amorphous Ti51Nb39Si10 oxide was studied in r2SCAN+rVV10 (remark: a learned potential made the glass), where its vibrational entropy at 300 K equals 2.14 k_B per atom and its phonon zero-point energy equals 76.4 meV/atom.
Au8Al3 with Pt on 13 of 32 Au sites and Sb on 6 of 12 Al sites was studied in r2SCAN meta-GGA (remark: it fails the test of stability), where its excess volume relative to the pure elements equals -3.57 %, its formation enthalpy equals -0.269 eV/atom and its decomposition energy (compound minus competing phases) equals 0.19 eV/atom.
Within r2SCAN meta-GGA, La6MgGa (I4/mmm) is found to have a hull distance of 33 meV/atom, a cohesive energy (E_coh) of 3.71 eV atom⁻¹, a N(EF) of 0.82 per eV per atom, a γ_band of 15.36 mJ/(mol K²) and a density of 5.69 g/cm^3.
Within r2SCAN+rVV10, amorphous 27.4Ga2O3-43MgO-20.7In2O3-8.9SnO2 (mol%) (remark: a learned potential made the glass) is found to have a vibrational entropy at 300 K of 2.35 k_B per atom and a phonon zero-point energy of 67.7 meV/atom.
Within r2SCAN meta-GGA, Ag5Al (Pmmn) is found to have a hull distance of 30 meV/atom, a cohesive energy (E_coh) of 3.01 eV atom⁻¹, a N(EF) of 0.31 per eV per atom, a γ_band of 4.32 mJ/(mol K²) and a density of 9.29 g/cm^3.
Within r2SCAN meta-GGA, Co4AuAl5 (P4/mmm) is found to have a hull distance of 36 meV/atom, a cohesive energy (E_coh) of 4.50 eV atom⁻¹, a N(EF) of 0.24 per eV per atom, a γ_band of 5.6 mJ/(mol K²), a density of 7.64 g/cm^3 and a ΔEf with SOC of -0.480 eV atom⁻¹.
ScPd4Ag3 (I4/mmm) was studied in r2SCAN meta-GGA, where its hull distance equals 62 meV/atom, its cohesive energy (E_coh) equals 4.04 eV atom⁻¹, its N(EF) equals 0.36 per eV per atom, its γ_band equals 6.80 mJ/(mol K²) and its density equals 10.17 g/cm^3.
Within r2SCAN meta-GGA, LaZnF5 (C2/c) is found to have a Cv (T = 50 K) of 42.0 J/(mol K), a Cv (T = 100 K) of 90.3 J/(mol K), a Cv (T = 200 K) of 137.9 J/(mol K), a Cv (T = 298 K) of 155.4 J/(mol K), a Cv (T = 600 K) of 169.4 J/(mol K) and a Cv (T = 1000 K) of 172.9 J/(mol K).
Within r2SCAN meta-GGA, Zr4IrBi2 (I4/mcm) is found to have a hull distance of 0.0 meV/atom, a cohesive energy (E_coh) of 5.56 eV atom⁻¹, a N(EF) of 0.41 per eV per atom, a γ_band of 6.86 mJ/(mol K²), a density of 9.61 g/cm^3 and a ΔEf with SOC of -0.614 eV atom⁻¹.
Pt2NiAl3 (R3m) (-0.5% biaxial strain in the (11-20) plane) was studied in PBEsol+DMFT, where its γ equals 8.670 mJ/(mol K²).
Within r2SCAN+rVV10, a-Si0.84Mg0.16O0.754N0.724 (remark: a learned potential made the glass) is found to have a vibrational entropy at 300 K of 1.46 k_B per atom and a phonon zero-point energy of 104 meV/atom.
Within r2SCAN meta-GGA, Pr5Co19B6 (P6/mmm) is found to have a hull distance of 90 meV/atom, a N(EF) of 0.54 per eV per atom, a γ_band of 37.8 mJ/(mol K²), a density of 8.30 g/cm^3 and a M_tot (excl. 4f) of 18.81 μB per formula unit.